We ran GGA-PBEsol on TaPt4 (I4/m) and found that its unit cell volume (Z = 2) is 153.4 Å³.